{"formula": "TiTaSi", "sg": "I4/mmm", "xc": "PBEsol+DMFT", "electronic heat capacity coefficient γ [mJ/(mol K²)]": 4.080}
{"formula": "LaYCo", "sg": "Immm", "xc": "PBEsol+DMFT", "electronic heat capacity coefficient γ [mJ/(mol K²)]": 7.716}
{"formula": "HfTaWB2", "sg": "P42/mnm", "xc": "r2SCAN, harmonic", "vibrational entropy at 298 K by r2SCAN [J/(mol K)]": 110.5, "highest phonon at Γ without the LO shift by r2SCAN [cm⁻¹]": 628, "most imaginary phonon (negative, or 0 if there is none) by r2SCAN [cm⁻¹]": 0, "lowest optical phonon at Γ (negative if imaginary) by r2SCAN [cm⁻¹]": 129, "mean phonon frequency by r2SCAN [cm⁻¹]": 316, "zero-point energy by r2SCAN [meV per atom]": 58.8}
{"formula": "pyrite-type palladium diarsenide (PdAs2)", "xc": "PBEsol", "mean linear thermal expansion coefficient at 300 K [10⁻⁶/K]": 8.975, "mean Grüneisen parameter at 300 K": 1.606, "heat capacity at constant pressure at 300 K [J/(mol K)]": 71.16, "entropy at 298.15 K [J/(mol K)]": 92.55}
{"formula": "La7AsS5", "sg": "Cmcm", "xc": "r2SCAN+rVV10", "energy above hull [meV/atom]": 49, "cohesive energy [eV/atom]": 5.84, "states at Fermi level [per eV per atom]": 0.50, "unenhanced Sommerfeld coefficient [mJ/(mol K²)]": 15.5, "density [g/cm³]": 5.82}
{"formula": "ordered AgGaSe0.5S1.5", "sg": "C2", "xc": "self-consistent phonons (a learned potential corrected by r2SCAN, on DFT's structure as the potential relaxed it when warm)", "vibrational entropy at 300 K by SCPH in a potential corrected to r2SCAN [J/(mol K)]": 143.2, "vibrational free energy at 300 K by SCPH in a potential corrected to r2SCAN [meV per atom]": -27.8, "volume at 300 K by SCPH in a potential corrected to r2SCAN [Å³ per atom]": 22.47, "anharmonicity σ at 300 K by SCPH in a potential corrected to r2SCAN": 0.275}
{"formula": "NiW3B4", "sg": "Cm", "xc": "PBEsol+DMFT", "electronic heat capacity coefficient γ [mJ/(mol K²)]": 7.088}
{"formula": "Sr8PtIn2", "sg": "C2/m", "xc": "r2SCAN", "energy above hull [meV/atom]": 63, "cohesive energy [eV/atom]": 2.65, "states at Fermi level [per eV per atom]": 0.71, "unenhanced Sommerfeld coefficient [mJ/(mol K²)]": 18.5, "density [g/cm³]": 4.40, "formation energy with spin-orbit coupling [eV/atom]": -0.387}
{"formula": "RhSn2", "sg": "I4/mcm", "xc": "PBEsol+DMFT", "electronic heat capacity coefficient γ [mJ/(mol K²)]": 2.835}
{"formula": "Ba8InGa2", "sg": "Imm2", "xc": "r2SCAN", "energy above hull [meV/atom]": 11, "cohesive energy [eV/atom]": 2.51, "states at Fermi level [per eV per atom]": 0.64, "unenhanced Sommerfeld coefficient [mJ/(mol K²)]": 16.5, "density [g/cm³]": 4.60}
{"formula": "Ca2Pd3Bi", "sg": "R-3m", "xc": "r2SCAN", "energy above hull [meV/atom]": 85, "cohesive energy [eV/atom]": 3.81, "states at Fermi level [per eV per atom]": 0.38, "unenhanced Sommerfeld coefficient [mJ/(mol K²)]": 5.28, "density [g/cm³]": 7.97, "formation energy with spin-orbit coupling [eV/atom]": -0.656}
{"formula": "Hf2MnSi2", "sg": "P4/mbm", "xc": "r2SCAN", "energy above hull [meV/atom]": 53, "cohesive energy [eV/atom]": 5.78, "states at Fermi level [per eV per atom]": 0.42, "unenhanced Sommerfeld coefficient [mJ/(mol K²)]": 4.95, "density [g/cm³]": 9.51, "formation energy with spin-orbit coupling [eV/atom]": -0.726}
{"formula": "wolframite-type gallium tantalate (GaTaO4)", "sg": "P2/c", "xc": "r2SCAN", "volume at 300 K [Å³/atom]": 10.69, "density at 300 K [g/cm³]": 8.15, "static bulk modulus [GPa]": 222, "bulk modulus at 0 K [GPa]": 217, "bulk modulus at 300 K [GPa]": 215, "heat capacity at constant pressure at 300 K [J/(mol K)]": 111.6}
{"formula": "Dy2Pd2Ga", "sg": "Immm", "xc": "a learned potential, harmonic, at constant volume, without any electrons' part, on a structure that the potential relaxed and DFT didn't", "harmonic heat capacity at 298 K by a learned potential [J/(mol K)]": 121.5}
{"formula": "a-Ge–Sb–Te–S (33 at.% Ge, 26 at.% Sb, 30 at.% Te and 11 at.% S)", "xc": "r2SCAN+rVV10", "remark": "a learned potential made the glass", "vibrational entropy at 300 K [k_B per atom]": 5.24, "zero-point energy [meV/atom]": 23.5}
{"formula": "Ag2CuFeO4", "sg": "P2/m", "xc": "r2SCAN+U", "vibrational entropy (50 K) [J/(mol K)]": 16.0, "vibrational entropy (100 K) [J/(mol K)]": 52.0, "vibrational entropy (200 K) [J/(mol K)]": 122.4, "vibrational entropy (298 K) [J/(mol K)]": 181.6, "vibrational entropy (600 K) [J/(mol K)]": 305.6, "vibrational entropy (1000 K) [J/(mol K)]": 404.0}
{"formula": "a-Ca0.4Al0.33Si0.27Ox", "xc": "r2SCAN+rVV10", "remark": "a learned potential made the glass", "vibrational entropy at 300 K [k_B per atom]": 2.01, "zero-point energy [meV/atom]": 83.8}
{"formula": "LaY2Au2Zn2Si4", "sg": "Immm", "xc": "r2SCAN", "energy above hull [meV/atom]": 86, "cohesive energy [eV/atom]": 4.36, "states at Fermi level [per eV per atom]": 0.32, "unenhanced Sommerfeld coefficient [mJ/(mol K²)]": 8.2, "density [g/cm³]": 7.29, "formation energy with spin-orbit coupling [eV/atom]": -0.676}
{"formula": "SrCo3P2", "sg": "C2/m", "xc": "r2SCAN", "energy above hull [meV/atom]": 127, "cohesive energy [eV/atom]": 4.37, "states at Fermi level [per eV per atom]": 0.37, "unenhanced Sommerfeld coefficient [mJ/(mol K²)]": 5.22, "density [g/cm³]": 6.16}
{"formula": "V6SiC3", "sg": "P2_1/m", "xc": "r2SCAN", "energy above hull [meV/atom]": 91, "cohesive energy [eV/atom]": 6.10, "states at Fermi level [per eV per atom]": 0.54, "unenhanced Sommerfeld coefficient [mJ/(mol K²)]": 12.8, "density [g/cm³]": 5.68}
{"formula": "Ag2BeGeO4", "sg": "I-4", "xc": "r2SCAN", "isochoric heat capacity (50 K) [J/(mol K)]": 43.2, "isochoric heat capacity (100 K) [J/(mol K)]": 76.8, "isochoric heat capacity (200 K) [J/(mol K)]": 121.6, "isochoric heat capacity (298 K) [J/(mol K)]": 149.6, "isochoric heat capacity (600 K) [J/(mol K)]": 182.4, "isochoric heat capacity (1000 K) [J/(mol K)]": 192.8}
{"formula": "Sc3SeS2", "sg": "P-3m1", "xc": "r2SCAN, quasi-harmonic to first order, at constant pressure, with the electrons' part, if any", "heat capacity at constant pressure at 300 K by r2SCAN [J/(mol K)]": 142.8}
{"formula": "amorphous Co85Hf15", "xc": "r2SCAN", "remark": "a learned potential made the glass", "vibrational entropy at 300 K [k_B per atom]": 3.88, "zero-point energy [meV/atom]": 33.1}
{"formula": "Ni8Te", "sg": "I4/mmm", "xc": "r2SCAN", "energy above hull [meV/atom]": 119, "cohesive energy [eV/atom]": 4.31, "states at Fermi level [per eV per atom]": 1.11, "unenhanced Sommerfeld coefficient [mJ/(mol K²)]": 23.67, "density [g/cm³]": 9.58, "formation energy with spin-orbit coupling [eV/atom]": 0.078}
{"formula": "Co5Si2B", "sg": "I4/mcm", "xc": "r2SCAN", "energy above hull [meV/atom]": 27, "cohesive energy [eV/atom]": 5.19, "states at Fermi level [per eV per atom]": 0.46, "unenhanced Sommerfeld coefficient [mJ/(mol K²)]": 8.64, "density [g/cm³]": 7.56}
{"formula": "Co3Ni", "sg": "P2_1/m", "xc": "r2SCAN", "energy above hull [meV/atom]": 21, "cohesive energy [eV/atom]": 4.71, "states at Fermi level [per eV per atom]": 0.62, "unenhanced Sommerfeld coefficient [mJ/(mol K²)]": 5.80, "density [g/cm³]": 9.23}
{"formula": "LaRuGa6", "sg": "P4/mmm", "xc": "r2SCAN", "energy above hull [meV/atom]": 75, "cohesive energy [eV/atom]": 3.87, "states at Fermi level [per eV per atom]": 0.41, "unenhanced Sommerfeld coefficient [mJ/(mol K²)]": 7.84, "density [g/cm³]": 7.26}
{"formula": "Ba3Hf2O5S2", "sg": "I4/mmm", "xc": "r2SCAN", "isochoric heat capacity (50 K) [J/(mol K)]": 68, "isochoric heat capacity (100 K) [J/(mol K)]": 150, "isochoric heat capacity (200 K) [J/(mol K)]": 230, "isochoric heat capacity (298 K) [J/(mol K)]": 262, "isochoric heat capacity (600 K) [J/(mol K)]": 288, "isochoric heat capacity (1000 K) [J/(mol K)]": 295}
{"formula": "CsSc4Se6", "sg": "P2/m", "xc": "r2SCAN, harmonic, at constant volume", "harmonic heat capacity at 298 K by r2SCAN [J/(mol K)]": 261}
{"formula": "Y3Al2Ge4", "sg": "P-1", "xc": "r2SCAN", "energy above hull [meV/atom]": 97, "cohesive energy [eV/atom]": 4.53, "states at Fermi level [per eV per atom]": 0.39, "unenhanced Sommerfeld coefficient [mJ/(mol K²)]": 8.28, "density [g/cm³]": 5.43}
{"formula": "Ca(NH3)2(BH4)2", "sg": "Pbcn", "xc": "r2SCAN+rVV10", "vibrational entropy (50 K) [J/(mol K)]": 15, "vibrational entropy (100 K) [J/(mol K)]": 59, "vibrational entropy (200 K) [J/(mol K)]": 148, "vibrational entropy (298 K) [J/(mol K)]": 222, "vibrational entropy (600 K) [J/(mol K)]": 391, "vibrational entropy (1000 K) [J/(mol K)]": 557}
{"formula": "La2IrPd", "sg": "P21/m", "xc": "r2SCAN", "energy above hull [meV/atom]": 0.0, "cohesive energy [eV/atom]": 5.62, "states at Fermi level [per eV per atom]": 0.54, "unenhanced Sommerfeld coefficient [mJ/(mol K²)]": 5.12, "density [g/cm³]": 9.67, "formation energy with spin-orbit coupling [eV/atom]": -0.831}